formula  space group  functional  result
Bi2Ni2BaO8  R-3  PBE  volume of the conventional unit cell (hexagonal axes) 666.6 Å³; number of formula units Z 3
PbGeSeS3  P1  PET-MAD-S 1.6 (machine-learned potential)  conventional cell volume 171.9 Å³; number of atoms in the cell 6
Sn2AgAuPd  P3m1  HSE06  conventional cell volume 103.4 Å³; number of atoms in the cell 5
NbTa2Hf  F-43m  r2SCAN  unit-cell volume 301.4 Å³; number of formula units Z 4
UTh2Sb2As3  P4/nmm  r2SCAN  volume of the unit cell (Z = 2) 427.4 Å³; volume per atom 26.71 Å³
Li2F  P-3m1  PBE  unit cell volume 36.77 Å³; number of formula units Z 1
Pt2HfCo2  I4/mmm  MACE-MPA-0 (machine-learned potential)  volume of the unit cell 157.6 Å³; number of formula units Z 2; volume per atom 15.76 Å³
half-Heusler AlLiSi  -  r2SCAN  volume of the conventional unit cell 206.9 Å³; number of atoms in the cell 12; volume per atom 17.24 Å³